First-principles data

Cu3AsSe2S2 in C2 by DFT-r2SCAN -> reflectance (450 nm) 36 %, reflectance (550 nm) 31 %, reflectance (633 nm) 31 %, reflectance (650 nm) 31 %
YLi2NaSb2 in P-3m1 by DFT-r2SCAN -> electrons per atom (filled shells, Y 4d) 1.9, electrons per atom (filled shells, Sb 5s) 1.6, band centre from the valence band top (filled shells, Sb 5s) -9.35 eV, electrons per atom (filled shells, Sb 5p) 4.5, band centre from the valence band top (filled shells, Sb 5p) -2.48 eV
InScO3 in R-3, Mg(In) center by r2SCAN with HSE06 band edges (remark: further charges may be stable) -> emission width at 300 K (electron capture at charge 0) 0.65 eV
VIn2F6 in P2_1/c by r2SCAN+U -> hole mass (normal to the ab plane) 0.54 m_e, hole mass (along a) 4.9 m_e, hole mass (along b) 5.0 m_e